* trigonal HfSb2O6 (P3, no. 143): DFT-r2SCAN computed Kane energy at the minimum direct band gap 1.25 eV
* orthorhombic SrAg2PbSe4 (I222, no. 23): r2SCAN+rVV10 cell volume per atom 26.8 Å3/atom
* NbSeTe, sheet, two layers, turned 180°, Se over a hollow: DFT (LDA) D(E) averaged from about 0.2 eV below to about 0.2 eV above EF 0.966 states/eV per atom, bilayer E_bind per unit area 0.363 J/m^2
* cubic ThSe2 (Fm-3m, no. 225): r2SCAN, fully quasi-harmonic mean linear thermal expansion coefficient at room temperature within the full quasi-harmonic approximation (r2SCAN) 10.9 ppm/K
* rhombohedral Rb4Nb3SbO12 (R-3m, no. 166): a symmetry test for piezoelectricity maximum energy harvesting figure of merit e31,f²/ε 0.0 GPa, hydrostatic piezoelectric strain constant 0.0 pC/N, maximum shear-mode piezoelectric charge coefficient 0.0 pC/N, highest piezoelectric coupling k² for thickness-shear vibration 0.0 %
* tetragonal Cu2RhPt (I4/mmm, no. 139), lattice fixed to that of Ru2RhPt: DFT-PBEsol resistivity ρ at 300 K 20.7 μΩ cm
* monoclinic TiNb (P21/m, no. 11): DFT-r2SCAN largest local moment 0.39 μB, saturation magnetic polarisation Js 0.00 T, abs((N_↑ − N_↓)/(N_↑ + N_↓)) at EF 4 %
* rhombohedral GaTe (R3m, no. 160), ultrathin sheet, 4-layer stack: PBE+D3(BJ) energy of cleavage 0.33 J/m^2
* Cr3TeBr4Cl3 (P3m1): r2SCAN+rVV10 energy above the lowest-energy combination of other phases 17 meV/atom
* tetragonal LiGaO2 (I41/amd, no. 141), lattice fixed to that of LiInO2: DFT-PBEsol computed band gap 2.02 eV [measured: unstrained LiGaO2 (Pna21): band gap 5.2 eV]
* rhombohedral NaBiTc2O6 (R3, no. 146): r2SCAN+rVV10 crystallographic density Dx 7.33 g/cm³, energy above the lowest-energy combination of other phases 17 meV/atom, E_coh 5.06 eV per atom
* hexagonal LaCu2 (P6/mmm, no. 191), pressure: 7.5 GPa: DFT-PBEsol lowest zone-center optical phonon frequency (negative if imaginary) 128.1 cm^-1
* trigonal BaEuBe2Si2 (P-3m1, no. 164): DFT-r2SCAN crystallographic density Dx 4.58 g/cm³, E_coh 3.86 eV per atom, DOS at the Fermi level 0.62 per eV per atom
* orthorhombic Ca(N3)2 (Ccce, no. 68), gap: own, wavelength: 589, thickness: 500: DFT-r2SCAN computed absorption onset offset E_onset − Eg 0.92 eV, computed Kane energy at the minimum direct band gap 0.06 eV, spread in the absorption edge across light polarizations 0.79 eV, linear absorption coefficient at a wavelength of 589 nm 0.00 per μm, maximum theoretical power conversion efficiency (PCE) of a solar absorber layer 500 nm thick 0.2 %, index of refraction n for 589 nm light 2.07
* monoclinic Hf3SSe3Te2 (Cm, no. 8), ultrathin sheet, 1 ML: PBE+D3(BJ) energy of cleavage 0.43 J/m^2
* (100)-oriented orthorhombic RuNbO4 surface (Cmmm, no. 65), film thickness 13.0 Å: DFT-PBE WF 5.00 eV